Computed values

When orthorhombic CoUS₃ (Pnma) is calculated with r2SCAN, the modulus of rigidity (G) is 41.5 GPa, the E is 107 GPa, the Poisson's ratio is 0.29, the calculated density is 7.24 g cm⁻³, the inverse volume compressibility is 80.8 GPa and the universal elastic anisotropy index is 0.60.
When monoclinic VTaS₄ (P2/c) is calculated with PBEsol, the density of states within about 0.4 eV of the Fermi energy is 0.615 states/eV per atom.
We ran r2SCAN+rVV10 on monoclinic Sr₄Bi₂O (P2₁/m) and found that its bismuth 6s occupation number per atom is 1.8, its normalized first moment of the occupied Bi 6s projected density of states about the VBM is -9.73 eV, its bismuth 6p occupation number per atom is 4.9, its normalized first moment of the occupied Bi 6p projected density of states about the VBM is -1.15 eV, its oxygen 2p occupation number per atom is 5.4 and its normalized first moment of the occupied O 2p projected density of states about the VBM is -3.36 eV.
When tetragonal ZrCuGeAs (P4/nmm) is calculated with r2SCAN, the zirconium 4d occupation number per atom is 3.2, the normalized first moment of the occupied Zr 4d projected density of states about EF is -3.07 eV, the copper 3d occupation number per atom is 9.7, the normalized first moment of the occupied Cu 3d projected density of states about EF is -3.75 eV, the germanium 4s occupation number per atom is 1.3 and the normalized first moment of the occupied Ge 4s projected density of states about EF is -9.01 eV.
We ran r2SCAN on the V_Hf-Si_Hf associate in tetragonal HfSiO₄ (I4₁/amd) and found that its metastable (-2/-3) level relative to the valence band maximum is 0.92 eV.
We ran HSEsol on tetragonal CuZn₂GaTe₄ (I4̄2m) and found that its magnetization M is 0.00 μB/atom.
We ran r2SCAN with spin–orbit coupling on orthorhombic KBa₄(BO₃)₃ (Ama2) and found that its r2SCAN+SOC band gap is 4.47 eV.
We ran r2SCAN on the dilute limit of Cu doping in rock-salt TiN (remark: it replaces Ti; with a chemical potential of -2.86 eV for the replaced atom) and found that its dissolution energy from the elemental solute is 1.72 eV.
When Si0.21875Ge0.78125/Si on Si(001) is calculated with HSE06 with spin–orbit coupling, the Ec(Si) - Ec(Si₀.₂₁₈₇₅Ge₀.₇₈₁₂₅) is -0.287 eV, the Ev(Si₀.₂₁₈₇₅Ge₀.₇₈₁₂₅) - Ev(Si) is 0.820 eV, the computed band gap Eg of Si₀.₂₁₈₇₅Ge₀.₇₈₁₂₅ is 0.590 eV and the computed band gap Eg of Si is 1.123 eV.
When tetragonal CoRhGa₂ (P4/mmm) is calculated with r2SCAN, the Im ε_inter at ħω = 3 eV is 11 and the Im ε_inter at ħω = 5 eV is 7.2.
When the V_As defect in rhombohedral CdAlAsSe (R3m) (in the growth that favours it most) is calculated with r2SCAN+rVV10 with HSE06 band edges (remark: further charges may be stable), the formation energy at the VBM for charge state -3 is 8.71 eV.
When the O_F defect in tetragonal Mg₂NF (I4₁/amd) is calculated with r2SCAN with HSE06 band edges (remark: further charges may be stable), the zero-phonon line for electron capture in charge state 0 is 2.56 eV, the Franck–Condon shift for electron capture at charge 0 is 0.99 eV, the mean phonon energy Eph for capture of an electron by the 0 charge state is 58 meV, the lower limit of the Huang-Rhys parameter for electron capture at q = 0 is 17.0, the classical energy barrier to non-radiative electron capture by the defect in charge state 0 is 0.63 eV and the emission maximum assuming radiative electron capture by a center of charge 0 is 1.57 eV.
We ran PBEsol on cubic Rb₂AgNiF₆ (Fm3̄m) and found that its density of states within about 0.2 eV of the Fermi energy is 0.158 states/eV per atom, its electron spin polarization in an energy window around EF is 99.83 % and its highest spin magnetic moment among all atomic sites is 0.958 μB.
We ran r2SCAN+rVV10 shifted to the HSE06 gap on monoclinic C₉H₁₈O₅ (P2₁) and found that its refractive index extrapolated to infinite wavelength is 1.61, its clamped-ion dielectric permittivity ε(∞) is 2.58, its refractive index at a wavelength of 589 nm is 1.62, its long-wavelength refractive-index anisotropy is 0.020, its optical birefringence at 589 nm is 0.021 and its Abbe number Vd is 75.
When tetragonal HfZrC₂ (P4/mmm) is calculated with r2SCAN, the lightness (L*) is 72, the a* value is 1, the CIE 1976 b* coordinate is 5 and the colour coordinate C* (CIELAB) is 5.
When tetragonal V₂PdPt (P4/mmm) is calculated with r2SCAN, the 3d-projected local density of states at the Fermi level per eV per vanadium atom is 1.27, the 4d-projected local density of states at the Fermi level per eV per palladium atom is 0.44 and the 5d-projected local density of states at the Fermi level per eV per platinum atom is 0.38.
We ran r2SCAN on monoclinic Sr₂In₂Al (C2/m) and found that its incompressibility is 37 GPa.
We ran r2SCAN on orthorhombic Sr₃Mg₄Au₄ (Immm) and found that its g(EF) is 0.42 per eV per atom.
When orthorhombic Ga₃Al₂P₃S₃ (Pmm2) is calculated with r2SCAN, the modulus of rigidity (G) is 35.4 GPa, the E is 88.7 GPa, the Poisson's ratio is 0.25, the calculated density is 3.22 g cm⁻³, the inverse volume compressibility is 59.1 GPa and the universal elastic anisotropy index is 1.1.
Experiment gives ZrN (Fm-3m) a formation enthalpy of -365.5 kJ/mol (B1). When rock-salt ZrN (Fm-3m) is calculated with PET-OMat (a learned potential that was trained on PBE), at its own relaxed structure and not DFT's, the formation energy is -1.76 eV per atom.
We ran r2SCAN on monoclinic CuZrO₃ (P2₁) and found that its computed VBM–CBM gap is 0.58 eV.
We ran r2SCAN on rhombohedral PdSnSe₂ (R3̄m) and found that its a-axis lattice constant is 3.962 Å, its c-axis lattice parameter is 18.85 Å, its calculated density is 7.449 g cm⁻³, its average nearest-neighbor distance ⟨dNN⟩ is 2.729 Å and its separation of the closest pair of atoms is 2.680 Å.
When F on Se's site in La10Se19 (P42/n) (site 2a at 0.25 0.25 0.25, in the growth that favours it most) is calculated with r2SCAN+rVV10 with HSE06 band edges (remark: further charges may be stable), the formation energy at the VBM for charge state +1 is 0.40 eV and the formation energy at the VBM for charge state -1 is 2.50 eV.
We ran r2SCAN on orthorhombic Ta₄W₃Pd (Pmmm) and found that its g(EF) is 0.76 per eV per atom.
We ran r2SCAN+D3(BJ) on rhombohedral LaCl₂I (R3̄m) and found that its hole eff. mass (directional harmonic avg.) is 1.490 m₀.
When hexagonal Nb₂Fe₃Rh (P6₃/mmc) is calculated with r2SCAN, the (ρλ)_max (worst transport axis) is 23.1 ×10⁻¹⁶ Ω m².
We ran r2SCAN on monoclinic Li₂TaO₃ (C2/m) and found that its specific heat cv at 298 K is 0.473 J/g·K.
We ran r2SCAN on tetragonal Fe₂Rh₃Pd (P4/mmm) and found that its saturation magnetic polarisation Js is 1.43 T and its electron spin polarisation at εF is -52 %.
We ran r2SCAN+rVV10 on Pb2CdO2Br2 (C2/m) (at 300 K) and found that its κph is 2.2 W m-1 K-1, its phonon thermal conductivity of the isotopically pure crystal is 2.2 W m-1 K-1, its lattice thermal conductivity at a grain size of 100 nm is 1.6 W m-1 K-1, its lattice thermal diffusivity αL is 1.3 mm²/s, its isochoric volumetric heat capacity is 1.67 MJ/(m³ K) and its mode-heat-capacity-weighted average anharmonic linewidth as a percentage of frequency is 2.9.
When Pd2Pt2SeS3 (P-4m2) is calculated with r2SCAN, the R at λ = 450 nm is 44 %, the R at λ = 550 nm is 42 %, the R at λ = 633 nm is 44 % and the R at λ = 650 nm is 45 %.
When tetragonal Ag₄GeO₅ (I4) is calculated with r2SCAN, the computed VBM–CBM gap is 0.16 eV.
When cubic Sr₃LaP₃ (P2₁3) (at 300 K) is calculated with r2SCAN+rVV10, the median phonon mean free path for heat conduction is 29 nm, the median phonon group velocity (heat-carrying modes) is 2.2 km/s and the median phonon scattering time for heat-carrying modes is 10 ps.